Computed values

r²SCAN predicts that La$_2$Ni$_2$Zn$_{15}$ (R$\bar{3}$m, no. 166) has a ρ × λ (worst axis) of 22.1 ×10⁻¹⁶ Ω m².

r2SCAN with HSE06 band edges predicts that Vac$_{\mathrm{W}}$ in AlWO$_4$ (C2/m, no. 12) (remark: further charges may be stable) has an E(+2/-2) - E$_{VBM}$ of 1.45 eV and an E$_{CBM}$ - E(+2/-2) of 0.89 eV.

r²SCAN predicts that Zr3NiAu2Zn3 (P-62m) has a Fermi-level DOS including spin-orbit effects of 0.77 per eV per atom.

r²SCAN predicts that IrF3 (R-3c) has a bulk modulus K of 69 GPa.

HSE06 + spin-orbit coupling gives p-type conduction in anti-K2NiF4-type Ba$_4$Sb$_2$O a thermoelectric power (TEP) at 600 K with doping of 1e+18 per cubic centimetre of 492 μV/K, a thermoelectric power (TEP) at 600 K with doping of 1e+19 per cubic centimetre of 297 μV/K, a thermoelectric power (TEP) at 600 K with doping of 1e+20 per cubic centimetre of 127 μV/K and a thermoelectric power (TEP) at 600 K with doping of 1e+21 per cubic centimetre of 52 μV/K.

r²SCAN gives LuRuGe (Pnma) a bulk modulus K of 143 GPa.

r²SCAN gives PdInSn (Fmmm, no. 69) an unscreened intraband plasma energy of 6.41 eV, a minimum unscreened plasma energy over polarizations of 5.83 eV, an energy of the lowest-lying plasmon of 12.48 eV, a localised surface plasmon Q factor (−ε$_1$/ε$_2$) for 633 nm light of 0.42, a fraction of incident sunlight absorbed by an opaque specimen of 29 % and a fraction of daylight transmitted by a 10-nm-thick film of 17 %.

r2SCAN+rVV10 gives Pb3Se2I2 (C2/m) a ΔE$_{hull}$ of 26 meV per atom, an E$_{coh}$ of 3.19 eV/atom, a crystal density of 6.85 g/cm³ and a formation energy E$_f$ calculated with spin–orbit coupling (SOC) of -0.572 eV/atom.

r²SCAN predicts that ZrTiIr (Pnma, no. 62) has a ρ × λ (worst axis) of 23.2 ×10⁻¹⁶ Ω m².

r2SCANh predicts that Si$_{19}$Te$_8$ (R3c, no. 161) has a formation enthalpy of 0.04 eV/atom.

PET-MAD-S 1.6 (machine-learned potential) predicts that InSc3O6 (R-3) (remark: without LO-TO splitting) has a highest Γ-point phonon frequency of 647 1/cm.

HSE06 predicts that La$_2$Ag$_3$Al (Fmmm, no. 69) (strained +4.5% in shear between [001] and [010]) has a calculated VBM–CBM gap of 0.00 eV.

the study of a defect in HSE06 (with r2SCAN+rVV10's lattice and size correction) predicts that Vac$_{\mathrm{S}}$ in GeSeS (P2$_1$/c, no. 14) has a donor level below the CBM (HSE06) of 2.40 eV and a HSE06-calculated depth of the deepest anion vacancy defect level, measured from the nearer of the VBM and CBM of 0.45 eV.

r2SCAN+U predicts that Fe$_2$P$_2$O$_7$ (C2/m, no. 12) has a shortest P–O distance of 1.52 Å and a shortest Fe–O distance of 2.07 Å.

r²SCAN gives AgCuSe$_4$ (P2/c, no. 13) an average QTAIM atomic volume of Ag of 20.3 Å^3, an average QTAIM atomic volume of Cu of 13.5 Å^3 and an average QTAIM atomic volume of Se of 25.2 Å^3.

r²SCAN predicts that LaAgNb$_2$O$_7$ (I$\bar{4}$m2, no. 119) has a hole effective mass m$_h$* in the (001) plane of 5.3 mₑ and a hole effective mass along c of 3.3 mₑ.

r2SCAN+U gives Cs$_2$RbPuBr$_6$ (P2$_1$/c, no. 14) a volume per atom of 43.4 Å^3/atom.

r2SCAN+rVV10 predicts that Cs3LaY2S6 (C2/m) has a volume per atom of 29.9 Å^3/atom.

TM gives MgB$_2$GeO$_6$ (R$\bar{3}$, no. 148) a volume per atom of 8.7 Å^3/atom.

r²SCAN predicts that AgIn(SeO$_4$)$_2$ (C2/m, no. 12) has a crystal density of 4.82 g/cm³, a formation energy ΔE$_{cp}$ relative to the most competing phases of 1 meV per atom and an E$_{coh}$ of 3.64 eV/atom.

r²SCAN gives La$_2$PdCu$_3$Al$_4$ (P$\bar{4}$m2, no. 115) a bulk modulus K of 90 GPa.

r2SCAN+rVV10 with HSE06 band edges predicts that Cr$_{\mathrm{Sr}}$ in rock-salt SrS (Fm$\bar{3}$m, no. 225) has a zero-phonon line energy E$_{ZPL}$ for capture of an electron by the defect with charge +1 of 1.78 eV and a mean phonon energy of the q → q − 1 electron-capture transition with q = +1 of 25 meV.

r2SCAN+rVV10 predicts that Sr$_5$Bi$_3$ (P6$_3$/mcm, no. 193) (remark: may be too low, without LO-TO splitting) has a highest phonon frequency ω$_{max}$ of 156 1/cm.

r²SCAN predicts that MoBeB (P6$_3$/mmc, no. 194) has a net spin moment of 0.00 μB per atom.

r²SCAN predicts that Y$_3$RuGa$_3$Si$_2$ (P$\bar{6}$2m, no. 189) has a formation enthalpy of -0.75 eV/atom.

r²SCAN gives SrNH (Pnma, no. 62) an rms vibrational amplitude of H in the a direction at 298 K of 0.168 Å, a u$_{rms}$(H) along b at 298 K of 0.224 Å and an rms displacement of H along c at 298 K of 0.147 Å.

r²SCAN gives V2AlC MAX phase (P63/mmc) (-1% biaxial strain in the (11-20) plane) (remark: without LO-TO splitting) a highest Γ-point phonon frequency of 717 1/cm.

r2SCAN+rVV10 gives Ce$_2$ZrO$_6$ (P$\bar{3}$m1, no. 164) a volume per atom of 12.5 Å^3/atom.

HSE06 predicts that Pb on Tl's site in Li3TlTiS4 (P-43m) has an E(+1/0) - E$_{VBM}$ of 2.77 eV and a donor ionization energy (+1/0) of 0.83 eV.

r2SCAN and r2SCAN+rVV10 gives BaAg$_2$GeTeS$_3$ (P1, no. 1) (remark: signs depend on the cell's orientation) a r53 (electronic contribution) of -0.31 pm/V, a r43 (electronic contribution) of -1.10 pm/V, a r13 (electronic contribution) of 1.66 pm/V, a r23 (electronic contribution) of -1.15 pm/V, a r62 (electronic contribution) of -0.77 pm/V and a r33 (electronic contribution) of 1.18 pm/V.

r²SCAN predicts that Ba$_4$SrAu$_2$O$_8$ (I4/mmm, no. 139) has a r2SCAN band gap without spin-orbit coupling of 1.59 eV.

r2SCAN+rVV10 gives Ta$_2$S (P4/nmm, no. 129) an unscreened intraband plasma energy of 3.55 eV, a minimum unscreened plasma energy over polarizations of 2.64 eV, an energy of the lowest-lying plasmon of 22.86 eV, a localised surface plasmon Q factor (−ε$_1$/ε$_2$) for 633 nm light of 0.24, a fraction of incident sunlight absorbed by an opaque specimen of 42 % and a fraction of daylight transmitted by a 10-nm-thick film of 29 %.